First-principles data

[DFT (r2SCAN)] LaZn2Sb2 (Cmcm): CIELAB lightness = 80, redness (a*) = 1, yellowness (b*) = 0.00, C* (CIELAB color) = 1
[r2SCAN+rVV10 shifted to the HSE06 gap] potassium hexachlorotechnetate (K2TcCl6) (Fm-3m): photon energy at which the direct absorption coefficient reaches 10 μm⁻¹ = 3.51 eV, optical absorption coefficient for vertical transitions at a wavelength of 589 nm = 0.00 per μm, η_max of an ideal 0.5 μm thick solar cell (direct transitions only) = 1.0 %
[r2SCAN+rVV10] Tc2SBr2Cl4 (C2/m), (301) surface: work function = 6.3 eV
[DFT (r2SCAN)] Ba2PdHfO6 (Fm-3m): temperature derivative of the valence band maximum energy at 300 K without thermal expansion = 0.23 meV/K, zero-point shift ΔE_VBM without lattice expansion = 182 meV, phonon-induced shift of the valence band top at T = 300 K in a fixed cell = 223 meV
[DFT (r2SCAN)] BaLaF5 (P2_1/c): incompressibility = 67 GPa
[r2SCAN shifted to the HSE06 gap] BaTaO2N (P4mm): ordinary index n_o at 589 nm (E ⊥ c) = 2.25, n_c(589 nm) = 2.53
[PBEsol+DMFT] Fe6CoNi3 (P4mm), Ag substituting for Fe (site 1 of 6), 16.7% Ag: largest screened d-shell local moment in the paramagnetic phase = 2.443 μB, largest unscreened (instantaneous) d-shell local moment = 2.713 μB
[DFT (r2SCAN)] La5ZnGe2 (I4/mcm): La 5d PDOS per atom integrated over occupied states = 2.3, centroid of the occupied La 5d PDOS (E_F = 0) = -1.35 eV, La 4f PDOS per atom integrated over occupied states = 0.1, centroid of the occupied La 4f PDOS (E_F = 0) = -1.02 eV, Zn 3d PDOS per atom integrated over occupied states = 9.9, centroid of the occupied Zn 3d PDOS (E_F = 0) = -6.78 eV
[DFT (r2SCAN)] CsHf12B27 (P6/mmm): calculated band-gap energy = 0.0 eV
[DFT (r2SCAN)] NbCr2C2 (R-3m): density ρ = 6.51 g/cm³, formation energy with respect to competing phases = 36 meV per atom, cohesion energy = 5.95 eV per atom, density of states at the Fermi level = 0.42 per eV per atom
[DFT (r2SCAN)] ZrCoRu2B (P4/mmm): electric field gradient V_zz at B = 0.08 ×10²¹ V/m², (V_xx − V_yy)/V_zz at the B site = 0.00, absolute value of the nuclear quadrupole coupling constant of boron = 0.082 MHz, highest ν_NQR(B) = 0.041 MHz
[DFT (PBEsol)] Si3Al2C2N3 (R3m), at 16 GPa: mean density of states in a window of roughly ±0.2 eV centred on E_F = 0.111 states/eV per atom
[r2SCAN+rVV10] ScH2I3 (P63/mmc): calculated minimum direct band gap = 1.31 eV, calculated band gap including spin-orbit coupling = 1.29 eV
[DFT (r2SCAN)] Pd7Te (Fm-3m), (331) surface: surface formation energy = 1.4 J m⁻²
[DFT (r2SCAN)] Zr3Ru4Sn (R-3m): calculated band-gap energy = 0.1 eV
[DFT (r2SCAN)] LaAg4Al (F-43m): atomic volume = 21 Å3/atom
[HSE06+SOC] CsNbN2 (Fd-3m), holes: Seebeck coefficient at 300 K and a carrier concentration of 1e+18 cm⁻³ = 644 μV/K, Seebeck coefficient at 300 K and a carrier concentration of 1e+19 cm⁻³ = 446 μV/K, Seebeck coefficient at 300 K and a carrier concentration of 1e+20 cm⁻³ = 248 μV/K, Seebeck coefficient at 300 K and a carrier concentration of 1e+21 cm⁻³ = 65 μV/K
[DFT (r2SCAN)] Tb2Cu2In (P4/mbm): atomic volume = 21 Å3/atom
[SevenNet-l3i5 (machine-learned potential)] K5PS (P4/mmm): frequency of the lowest Γ-point optical mode (negative values denote imaginary frequencies) = 58.52 cm-1
[DFT (r2SCAN)] BaAuF6 (C2/m): electron density-of-states effective mass = 20 m_e, N_c at 300 K = 2.2e+21 cm⁻³, energy distance to the next-lowest conduction band with the same spin orientation = 0.59 eV, hole DOS effective mass = 32 m_e, effective DOS N_v (T = 300 K) = 4.5e+21 cm⁻³, energy offset ΔE to the next same-spin valence band = 0.88 eV
[DFT (r2SCAN)] K2PrZr(PO4)3 (P213): bulk modulus = 60.9 GPa
[DFT (r2SCAN)] Cd3Hg3Se5Te (P3m1): atomic volume = 30 Å3/atom
[DFT (r2SCAN)] germanium disulfide (GeS2) (I-42d), 600 K: a-axis phonon thermal conductivity κ_ph = 3.0 W/(m K), κ_lat (b axis) = 3.0 W/(m K), lattice thermal conductivity κ_l in the c direction = 4.0 W/(m K)
[DFT (r2SCAN)] Ca2LaZn4 (Immm): CIELAB lightness = 86, redness (a*) = 3, yellowness (b*) = 4, C* (CIELAB color) = 5